Calculations on GdBi$_{2}$O$_{4}$Br [P4/mmm] (T = 600 K) with r²SCAN yield a third- to second-order force ratio F$_{3}$/F$_{2}$ in percent at classical thermal displacements of 22, a percent 4-phonon contribution to τ⁻¹ of heat-carrying phonons of 17 and a 100 × κ$_{C}$/(κ$_{P}$ + κ$_{C}$) of 10.

Calculations on LiSr$_{2}$CoN$_{2}$ [P4$_{2}$/mnm] (T = 600 K) with r²SCAN yield a third- to second-order force ratio F$_{3}$/F$_{2}$ in percent at classical thermal displacements of 30, a percent 4-phonon contribution to τ⁻¹ of heat-carrying phonons of 12 and a 100 × κ$_{C}$/(κ$_{P}$ + κ$_{C}$) of 6.

Calculations on α-BaAlF$_{5}$ (T = 600 K) with r²SCAN yield a third- to second-order force ratio F$_{3}$/F$_{2}$ in percent at classical thermal displacements of 23, a percent 4-phonon contribution to τ⁻¹ of heat-carrying phonons of 16 and a 100 × κ$_{C}$/(κ$_{P}$ + κ$_{C}$) of 43.

Calculations on Nb$_{3}$Si$_{2}$ [P4/mbm] (T = 300 K) with r²SCAN yield a third- to second-order force ratio F$_{3}$/F$_{2}$ in percent at classical thermal displacements of 12, a percent 4-phonon contribution to τ⁻¹ of heat-carrying phonons of 5 and a 100 × κ$_{C}$/(κ$_{P}$ + κ$_{C}$) of 1.

Calculations on Ca$_{3}$RuO$_{6}$ [P2$_{1}$/c] (T = 300 K) with r²SCAN yield a third- to second-order force ratio F$_{3}$/F$_{2}$ in percent at classical thermal displacements of 17, a percent 4-phonon contribution to τ⁻¹ of heat-carrying phonons of 13 and a 100 × κ$_{C}$/(κ$_{P}$ + κ$_{C}$) of 18.

Calculations on CsCuO [Cmcm] (at 300 K) with r2SCAN+rVV10 yield a third- to second-order force ratio F$_{3}$/F$_{2}$ in percent at classical thermal displacements of 24, a percent 4-phonon contribution to τ⁻¹ of heat-carrying phonons of 18 and a 100 × κ$_{C}$/(κ$_{P}$ + κ$_{C}$) of 7.

Calculations on Cu$_{2}$MgSiSe$_{4}$ [I$\bar{4}$2m] (T = 600 K) with r²SCAN yield a third- to second-order force ratio F$_{3}$/F$_{2}$ in percent at classical thermal displacements of 29, a percent 4-phonon contribution to τ⁻¹ of heat-carrying phonons of 27 and a 100 × κ$_{C}$/(κ$_{P}$ + κ$_{C}$) of 8.

With r²SCAN, we obtain for Ac$_{2}$O$_{2}$Se [P$\bar{3}$m1] (T = 600 K) a third- to second-order force ratio F$_{3}$/F$_{2}$ in percent at classical thermal displacements of 20, a percent 4-phonon contribution to τ⁻¹ of heat-carrying phonons of 10 and a 100 × κ$_{C}$/(κ$_{P}$ + κ$_{C}$) of 3.

Calculations on K$_{2}$LiVO$_{4}$ [C2/m] (T = 300 K) with r²SCAN yield a third- to second-order force ratio F$_{3}$/F$_{2}$ in percent at classical thermal displacements of 18.

With r2SCAN+rVV10, we obtain for KLaTe$_{2}$ [R$\bar{3}$m] (T = 300 K) a third- to second-order force ratio F$_{3}$/F$_{2}$ in percent at classical thermal displacements of 23, a percent 4-phonon contribution to τ⁻¹ of heat-carrying phonons of 13 and a 100 × κ$_{C}$/(κ$_{P}$ + κ$_{C}$) of 2.

With r²SCAN, we obtain for SrMgGe2O6 [C2/c] (at 300 K) a third- to second-order force ratio F$_{3}$/F$_{2}$ in percent at classical thermal displacements of 16, a percent 4-phonon contribution to τ⁻¹ of heat-carrying phonons of 4 and a 100 × κ$_{C}$/(κ$_{P}$ + κ$_{C}$) of 8.

Calculations on SmZnPO [R$\bar{3}$m] (T = 300 K) with r²SCAN yield a third- to second-order force ratio F$_{3}$/F$_{2}$ in percent at classical thermal displacements of 18, a percent 4-phonon contribution to τ⁻¹ of heat-carrying phonons of 7 and a 100 × κ$_{C}$/(κ$_{P}$ + κ$_{C}$) of 2.

With r2SCAN+U, we obtain for Zn$_{2}$Fe$_{3}$CrO$_{8}$ [R$\bar{3}$m] (T = 600 K) a third- to second-order force ratio F$_{3}$/F$_{2}$ in percent at classical thermal displacements of 23, a percent 4-phonon contribution to τ⁻¹ of heat-carrying phonons of 9 and a 100 × κ$_{C}$/(κ$_{P}$ + κ$_{C}$) of 6.

Calculations on Hf5Te4 [I4/m] (at 300 K) with r²SCAN yield a third- to second-order force ratio F$_{3}$/F$_{2}$ in percent at classical thermal displacements of 16, a percent 4-phonon contribution to τ⁻¹ of heat-carrying phonons of 3 and a 100 × κ$_{C}$/(κ$_{P}$ + κ$_{C}$) of 3.

Calculations on La$_{2}$MgSiO$_{6}$ [R$\bar{3}$] (T = 600 K) with r²SCAN yield a third- to second-order force ratio F$_{3}$/F$_{2}$ in percent at classical thermal displacements of 16, a percent 4-phonon contribution to τ⁻¹ of heat-carrying phonons of 17 and a 100 × κ$_{C}$/(κ$_{P}$ + κ$_{C}$) of 23.

Calculations on Sr2TeSe [R-3m] (at 600 K) with r2SCAN+rVV10 yield a third- to second-order force ratio F$_{3}$/F$_{2}$ in percent at classical thermal displacements of 26, a percent 4-phonon contribution to τ⁻¹ of heat-carrying phonons of 23 and a 100 × κ$_{C}$/(κ$_{P}$ + κ$_{C}$) of 4.

With r²SCAN, we obtain for Ce$_{3}$CuGeS$_{7}$ [P6$_{3}$] (T = 600 K) a third- to second-order force ratio F$_{3}$/F$_{2}$ in percent at classical thermal displacements of 26, a percent 4-phonon contribution to τ⁻¹ of heat-carrying phonons of 8 and a 100 × κ$_{C}$/(κ$_{P}$ + κ$_{C}$) of 17.

Calculations on Ca$_{5}$Te$_{4}$Se [Immm] (T = 300 K) with r2SCAN+rVV10 yield a third- to second-order force ratio F$_{3}$/F$_{2}$ in percent at classical thermal displacements of 20, a percent 4-phonon contribution to τ⁻¹ of heat-carrying phonons of 10 and a 100 × κ$_{C}$/(κ$_{P}$ + κ$_{C}$) of 3.

Calculations on Ca$_{2}$Hf$_{7}$O$_{16}$ [R$\bar{3}$] (T = 300 K) with r²SCAN yield a third- to second-order force ratio F$_{3}$/F$_{2}$ in percent at classical thermal displacements of 13, a percent 4-phonon contribution to τ⁻¹ of heat-carrying phonons of 5 and a 100 × κ$_{C}$/(κ$_{P}$ + κ$_{C}$) of 14.

Calculations on MgZnPdO$_{4}$ [Imma] (T = 600 K) with r²SCAN yield a third- to second-order force ratio F$_{3}$/F$_{2}$ in percent at classical thermal displacements of 22, a percent 4-phonon contribution to τ⁻¹ of heat-carrying phonons of 11 and a 100 × κ$_{C}$/(κ$_{P}$ + κ$_{C}$) of 4.

Calculations on EuPS$_{3}$ [P2$_{1}$/c] (T = 300 K) with r²SCAN yield a third- to second-order force ratio F$_{3}$/F$_{2}$ in percent at classical thermal displacements of 17, a percent 4-phonon contribution to τ⁻¹ of heat-carrying phonons of 7 and a 100 × κ$_{C}$/(κ$_{P}$ + κ$_{C}$) of 7.

Calculations on ZnGeN$_{2}$ [P2$_{1}$/c] (T = 600 K) with r²SCAN yield a third- to second-order force ratio F$_{3}$/F$_{2}$ in percent at classical thermal displacements of 20, a percent 4-phonon contribution to τ⁻¹ of heat-carrying phonons of 9 and a 100 × κ$_{C}$/(κ$_{P}$ + κ$_{C}$) of 2.

Calculations on BSF [P21/m] (at 300 K) with r2SCAN+rVV10 yield a third- to second-order force ratio F$_{3}$/F$_{2}$ in percent at classical thermal displacements of 15, a percent 4-phonon contribution to τ⁻¹ of heat-carrying phonons of 22 and a 100 × κ$_{C}$/(κ$_{P}$ + κ$_{C}$) of 2.

With r2SCAN+U, we obtain for Mn$_{6}$SbO$_{12}$ [R$\bar{3}$] (T = 600 K) a third- to second-order force ratio F$_{3}$/F$_{2}$ in percent at classical thermal displacements of 22, a percent 4-phonon contribution to τ⁻¹ of heat-carrying phonons of 5 and a 100 × κ$_{C}$/(κ$_{P}$ + κ$_{C}$) of 52.